DFT results

Within r2SCAN, PdGe4 [Ccce, orthorhombic] is found to have a ΔHf of 0.07 eV/atom.
Within r2SCAN+rVV10 with HSE06 band edges, a Se interstitial in ordered Mg0.5Zn0.5Se [I-42d, tetragonal] is found to have an emission bandwidth at room temperature for electron capture by a center of charge +1 of 0.33 eV.
Within r2SCAN, CaFe4As3 [Pnma, orthorhombic] is found to have a B0 of 74 GPa.
Within HSE06, a F dopant on an O site in ceria (CeO2) (remark: further charges may be stable) is found to have a zero-phonon line for hole capture in charge state 0 of 2.97 eV, a Franck–Condon relaxation energy on hole trapping by the 0 charge state of 0.71 eV, an average phonon energy for hole capture in charge state 0 of 64 meV, a lower bound to the Huang-Rhys S factor for hole capture at a centre in charge state 0 of 11.2, a classical activation barrier to radiationless hole capture at a centre of charge 0 of 1.80 eV and a free-to-bound emission peak (radiative hole capture, initial q = 0) of 2.26 eV.
A N dopant on a Te site in Sc2Te3 (scandium(III) telluride) [Fddd, orthorhombic] (crystallographic site 16e, x/a = 0.38, y/b = 0.12, z/c = 0.12) was studied in HSE06, where its (-/0) acceptor level above the valence band equals 0.00 eV and its (-/0) acceptor level below the conduction band equals 0.61 eV.
Ta2MnVPt4 [Cmmm, orthorhombic] was studied in HSE06, where its density of states N(E) averaged over approximately EF ± 0.2 eV equals 0.446 states/eV per atom, its spin polarisation of the electronic states near the Fermi level equals -41.63 % and its largest local spin magnetic moment μ_spin equals 4.011 μB.
Within r2SCAN+rVV10, a B2 ErMg(110)/chalcopyrite copper aluminum ditelluride (110) junction is found to have a shortest nearest-neighbor distance across the interface of 2.60 Å and an interface dipole (ID) of -0.260 eV.
TiNi2Ir [P4/mmm, tetragonal] was studied in r2SCAN, where its modulus of rigidity (G) equals 122 GPa, its Young's modulus E equals 313 GPa, its transverse contraction ratio equals 0.28, its mass density equals 11.9 g/cc, its hydrostatic bulk modulus equals 239 GPa and its universal anisotropy equals 0.62.
A neutral vanadium antisite on the Nb site in Nb2VW [P4/mmm, tetragonal] (32-atom supercell, referenced to the pure elements) was studied in r2SCAN+SOC (remark: not the ground state; doubtful: it includes the strain energy of another functional's geometry), where its E_f equals 0.15 eV.
Within r2SCAN, NbNiPd [Cmcm] is found to have a plasma frequency ωp of 4.70 eV, a root-mean-square Fermi velocity of 4.66 ×10⁵ m/s, a ρ0 × λ of 10.9 ×10⁻¹⁶ Ω m², a plasma frequency along the direction where it is lowest of 3.51 eV, a ħω_p (max) of 6.38 eV and a ρλ product along the best axis of 6.15 ×10⁻¹⁶ Ω m².
Na2TlGdI6 [C2] was studied in r2SCAN+rVV10, where its ΔE_hull equals 19 meV per atom, its cohesive energy (E_coh) equals 3.12 eV/atom, its mass density equals 4.66 g/cc and its ΔEf with SOC equals -1.322 eV/atom.
Within r2SCAN, PaPt2Al [P6_3/mmc, hexagonal] is found to have a maximum ρλ over the transport axes of 17.1 ×10⁻¹⁶ Ω m².
A neutral In antisite on the Te site in Y10In3Te3 [P-62m, hexagonal] (periodic cell with 32 atoms) was studied in r2SCAN, where its mean radial displacement of the defect's first coordination shell (positive outward) equals -0.019 Å and its maximum host-atom displacement Δr_max equals 0.076 Å.
Within rVV10, InSb3SeTe5 [R3m, rhombohedral] (in the BiSb3SeTe5 lattice) is found to have a minimum optical phonon frequency ω_min at the Γ point (imaginary modes negative) of 12.15 1/cm.
Within r2SCAN+U+rVV10 shifted to the HSE06 gap, TlTiVCl6 [C2/c] is found to have a calculated absorption onset energy minus bandgap of 0.06 eV, a direct absorption onset at α = 10 μm⁻¹ of 2.35 eV, an absorption coefficient at 589 nm from direct transitions of 0.00 per μm and a limiting efficiency of a 0.5-micrometre-thick solar cell based on the direct absorption spectrum of 9.2 %.
Rb12Au6O [R-3] was studied in r2SCAN, where its N(EF) equals 0.69 per eV per atom.
In the lab, Bi2Ti2O7 (Fd-3m) shows a band gap of 2.9 eV (powder) and a band gap of 3.0 eV. Within r2SCANh, Bi2Ti2O7 (bismuth pyrotitanate) [P4_1, tetragonal] is found to have a calculated lowest direct bandgap of 3.81 eV, a bandgap calculated with spin–orbit coupling (SOC) of 3.45 eV, a mass density of 7.32 g/cc and a formation energy ΔEcp relative to the most competing phases of 33 meV per atom.
AgCuSi [P-6m2] was studied in SevenNet-0 (machine-learned potential) (remark: doubtful: it relaxed to a cell whose proportions differ from the given one's by over 8%), where its B0 equals 104 GPa.
Within HSE06, AgAlSnS4 [I-4] is found to have a total magnetic moment per atom of 0.00 μB per atom.
a GeMoO4(100) slab [I4_1md, tetragonal] was studied in r2SCAN, where its E_vac − EF equals 5.12 eV.
Ba2Si2Te5 [Pna2_1, orthorhombic] was studied in r2SCAN+rVV10, where its energy separation between the two highest valence bands equals 0.00 eV.
Within r2SCAN+rVV10, C14H14I2N2O2Pt [P2_1/c, monoclinic] is found to have a ΔE_hull of 219 meV per atom, a cohesive energy (E_coh) of 4.87 eV/atom, a mass density of 2.85 g/cc and a ΔEf with SOC of -0.150 eV/atom.
Within PET-OMAD-S+D3(BJ) (machine-learned potential), In5GaSe3S3 [P3m1, trigonal] ((0001) plane strained biaxially by +2.25%) is found to have a minimum optical phonon frequency ω_min at the Γ point (imaginary modes negative) of 20.31 1/cm.
Within r2SCAN, RbCdAlBr6 [P312, trigonal] is found to have a mass density of 3.721 g/cc, a mean NN distance of 2.653 Å, an a-axis lattice constant of 6.882 Å, a c-axis length of 7.662 Å and a mean bond length between the Al site and its 6 nearest neighbours of 2.523 Å.
Within r2SCAN, PdAs2O6 (palladium metaarsenate) [P-31m, trigonal] is found to have a total magnetic moment per atom of 0.00 μB per atom.
Within HSE06, Sr2OsO6 [P2_1/c, monoclinic] is found to have a calculated band gap of 2.38 eV.
Within r2SCAN, Lu4PdGa12 [Im-3m, cubic] is found to have an absorptive part of the interband relative permittivity at 0.5 eV of 134, an absorptive part of the interband relative permittivity at 0.75 eV of 79, an absorptive part of the interband relative permittivity at 1 eV of 62, an absorptive part of the interband relative permittivity at 1.25 eV of 45, an absorptive part of the interband relative permittivity at 1.5 eV of 41 and an absorptive part of the interband relative permittivity at 2 eV of 27.
Ca2IrZn3Ge4 [P-4m2, tetragonal] was studied in r2SCAN, where its Fermi-level DOS projected onto Ca 3d orbitals (per eV per Ca atom) equals 0.27, its Fermi-level DOS projected onto Ir 5d orbitals (per eV per Ir atom) equals 0.97, its Fermi-level DOS projected onto Zn 3d orbitals (per eV per Zn atom) equals 0.015, its Fermi-level DOS projected onto Ge 4s orbitals (per eV per Ge atom) equals 0.055 and its Fermi-level DOS projected onto Ge 4p orbitals (per eV per Ge atom) equals 0.36.
Within r2SCAN, the (110) face of ZnAl2Se4 (zinc aluminum selenide) [I-4, tetragonal] (outermost layer half a plane of AlSe2, subsurface ZnAlSe2, from the bulk band edges) is found to have a conduction band minimum below the vacuum level of 4.07 eV.
Mn3CoIr12 [P4/mmm, tetragonal] was studied in r2SCAN, where its N(EF) equals 0.87 per eV per atom.
SrLa5P6 [C2/m, monoclinic] was studied in r2SCAN+rVV10, where its 11 component of the elastic stiffness tensor in Voigt notation equals 115 GPa, its 12 component of the elastic stiffness tensor in Voigt notation equals 44.2 GPa, its 13 component of the elastic stiffness tensor in Voigt notation equals 54.5 GPa, its 22 component of the elastic stiffness tensor in Voigt notation equals 116 GPa, its 23 component of the elastic stiffness tensor in Voigt notation equals 54.2 GPa and its 33 component of the elastic stiffness tensor in Voigt notation equals 104 GPa.
A neutral Ge antisite on the Fe site in Mn2FeGe3 [Cmmm, orthorhombic] (36-atom supercell, referenced to the pure elements) was studied in SevenNet-0 (machine-learned potential), where its E_f equals 1.38 eV.